## CaSc2O4 (calcium scandium oxide) [No. 227]
DFT-PBE results
magnetic moment: 0.00 Bohr magnetons per atom

## CdP4 (cadmium tetraphosphide) [No. 14]
DFT-r2SCAN results
ρ: 3.79 g/cm³
E_coh per atom: 3.06 eV/atom
expt.: density = 3.9 g/cm³ (monoclinic)

## TaNbW2 [P4/mmm]
DFT-r2SCAN results
E_f: -0.06 eV/atom

## AgNaO4Rh2 [No. 10]
DFT-HSE06 results
computed energy gap: 2.20 eV

## CsH (caesium hydride) [No. 63]
the RPA on two polymorphs results
random-phase approximation (RPA) correction to the energy with respect to the initial structure: 0.0 meV atom⁻¹
ΔE_RPA relative to the initial structure: 0.0 meV atom⁻¹

## CoF6MgMn [No. 35]
r²SCAN+U results
largest local moment: 4.23 μB
magnetisation μ_0M: 0.00 T
ferromagnetic stabilization energy relative to the lowest competing magnetic order: -13 meV per magnetic atom

## layered alpha-lithium metaaluminate, -4.5% [0001] uniaxial strain
GW (G0W0@PBE) results
computed minimum vertical band gap: 9.396 eV

## NaAu2 [Fd-3m], element: Au
PBEsol, harmonic results
lowest Γ-point optical phonon frequency (PBEsol, negative if imaginary): 60 cm⁻¹
highest zone-centre vibrational frequency in PBEsol neglecting LO–TO splitting: 209 cm⁻¹
PBEsol frequency of the softest cell-doubling mode (negative values denote imaginary modes): 34 cm⁻¹
most negative phonon frequency (PBEsol, 0 if no imaginary modes): 0 cm⁻¹
PBEsol highest phonon frequency ω_max: 209 cm⁻¹
average phonon frequency (PBEsol): 110 cm⁻¹

## NaCl-type scandium(II) oxide
DFT-PBE results
E_f: -2.88 eV/atom

## AuInPd2 [No. 164]
DFT-PBEsol results
elastic stiffness coefficient c44: 57.46 GPa
Poisson's ratio (Voigt–Reuss–Hill average): 0.398
aggregate compressional wave velocity V_P: 3.786 km/s
isotropic aggregate V_S: 1.556 km/s
Debye characteristic temperature from elastic data: 205.0 K

## CoMnPN3 [Cc]
DFT-HSE06 results
computed energy gap: 2.95 eV

## F6TiTl2 [No. 225]
r²SCAN+rVV10 results
ρ: 6.28 g/cm³
E_hull (compound itself excluded from the hull): 31 meV atom⁻¹
E_coh per atom: 4.65 eV/atom

## Ba2HfO6Pt [No. 225]
DFT-HSE06 results
computed direct gap E_g^dir: 3.54 eV
ρ: 9.09 g/cm³

## PdAgCd2 [P4/mmm]
DFT-r2SCAN results
ρ: 10.22 g/cm³
E_hull (compound itself excluded from the hull): 4 meV atom⁻¹
E_coh per atom: 2.54 eV/atom
N(E_F): 0.31 per eV per atom

## Na3AlF6 (trisodium hexafluoroaluminate) [No. 163]
DFT-PBEsol results
mean linear thermal expansion coefficient at 300 K (full QHA, PBEsol): 30.3 ppm/K
magnitude ratio of negative to positive mode contributions to the CTE at 300 K (PBEsol): 5 %

## Tl2PbOsO6 [R-3]
Boltzmann transport at a constant relaxation time (r²SCAN's bands fitted to HSE06's, with spin-orbit coupling) results
doping-optimized n-type power factor at 600 K for a 10 fs scattering time: 43.3 μW/(cm K²)
n-type PF_max (best axis, 600 K, τ = 10 fs): 69.7 μW/(cm K²)
p-type power factor maximised over carrier concentration at 600 K for a 10 fs scattering time: 43.7 μW/(cm K²)
doping-optimized p-type power factor along the most favorable axis at 600 K for a 10 fs scattering time: 51.0 μW/(cm K²)
undoped Seebeck coefficient at 600 K: 199 μV/K
conductivity effective mass m*_c at 600 K for an electron concentration of 10²¹ cm⁻³: 1.07 m₀

## α2-trititanium aluminide, P = 1.5 GPa
PET-OMAD-S (machine-learned potential) results
lowest ω_opt(Γ) (< 0 if imaginary): 69.91 cm⁻¹

## CdGaPS [Pmn21]
a calculation of effective masses (r²SCAN on HSE06's structure, without spin-orbit coupling) results
hole effective mass in the lightest direction: 0.19 m₀
highest hole effective mass in any crystal direction: 4.61 m₀
VB1–VB2 splitting at the VBM: 0.10 eV
smallest vertical gap to the next band up among states near the conduction band edge: 0.74 eV
closest approach in energy of the top valence band to the next lower band around the VBM: 0.02 eV
average effective mass of the heavier carrier (r2SCAN): 0.42 m₀

## Al4Pt4Sc3 [No. 71]
DFT-PBE results
volume per atom: 17.8 Å^3/atom

## ORbTe2V2 [No. 123]
r²SCAN+rVV10 results
ρ: 5.47 g/cm³
E_hull (compound itself excluded from the hull): -55 meV atom⁻¹
E_coh per atom: 4.50 eV/atom
N(E_F): 0.36 per eV per atom

## K7CuF9 [P4/mmm]
DFT-r2SCAN results
volume per atom: 17.3 Å^3/atom

## AsBrPt [No. 156], isolated sheet, 3 monolayers
PBE+D3(BJ) results
cleavage energy: 0.50 J m⁻²

## wurtzite AlN [P63mc], +3% biaxial strain in the (0001) plane
DFT-PBEsol results
aggregate compressional wave velocity V_P: 10.09 km/s
isotropic aggregate V_S: 6.013 km/s
Debye characteristic temperature from elastic data: 893.9 K
expt.: unstrained AlN (P63mc): Debye temperature = 970 K (300 K); unstrained AlN (wurtzite, P63mc): longitudinal speed of sound = 10.127 km/s, transverse speed of sound = 6333 m/s

## Co6Ge6Ti [No. 191]
DFT-r2SCAN results
largest local moment: 0.56 μB
magnetisation μ_0M: 0.06 T
abs((N_↑ − N_↓)/(N_↑ + N_↓)) at E_F: 7 %